Task: estimate the r2SCAN result for Mg₂AgSn₂ (Cmmm, orthorhombic).
Answer: CIE 1976 lightness 94, CIELAB a* 1, CIELAB b* 4 and colour coordinate C* (CIELAB) 4

Q: What does r2SCAN give for Pd₂V₃TeS₆ (P6̄2m, hexagonal)?
A: The Pd 4d partial density of states at the Fermi level per eV per Pd atom is 0.76, the V 3d partial density of states at the Fermi level per eV per V atom is 0.86, the Te 5s partial density of states at the Fermi level per eV per Te atom is 0.067, the Te 5p partial density of states at the Fermi level per eV per Te atom is 0.70 and the S 3p partial density of states at the Fermi level per eV per S atom is 0.12.